{"compound": "C16H10CuN12", "space_group": "P-1", "method": "DFT-HSE06", "theoretical smallest direct band-gap energy Eg,dir [eV]": 3.54}
{"compound": "ScCu4Ag", "space_group": "F-43m", "method": "DFT-r2SCAN", "atomic volume [Å^3/atom]": 13.9}
{"compound": "LiLa2FeO6", "space_group": "R-3", "method": "r²SCAN+U", "highest spin moment in any atom-centred sphere [μB]": 2.65}
{"compound": "magnesium ditantalate (MgTa2O6)", "space_group": "C2/m", "method": "DFT-r2SCAN", "remark": "doubtful", "electron effective mass m* [m_0]": 1.64}
{"compound": "Y3Sc2", "space_group": "C2/c", "method": "DFT-r2SCAN", "electric field gradient Vzz at Sc [×10²¹ V/m²]": 0.34, "asymmetry parameter η of the Sc EFG tensor": 0.58, "absolute value of the nuclear quadrupole coupling constant of scandium [MHz]": 1.78, "highest NQR transition frequency for Sc [MHz]": 0.368}
{"compound": "antiperovskite Sc3InC", "space_group": "Pm-3m", "system": "neutral C vacancy, C-rich", "method": "DFT-r2SCAN", "unrelaxed E_form [eV]": 2.59, "ΔM_tot [μB]": 0.0}
{"compound": "BaNb3S6", "space_group": "P63/mcm", "method": "DFT-r2SCAN", "unscreened plasma energy of the conduction electrons [eV]": 1.93, "lowest principal unscreened plasma frequency [eV]": 0.32, "lowest plasmon frequency [eV]": 0.75, "above-plasmon transparency window width [eV]": 1.10, "solar absorptivity of the opaque material [%]": 71, "luminous transmittance of a 10 nm thick film [%]": 46}
{"compound": "melt-quenched amorphous NiB (atomic ratio Ni:B = 81:19)", "method": "DFT-r2SCAN", "remark": "a learned potential made the glass", "dens. [g/cc]": 8.48}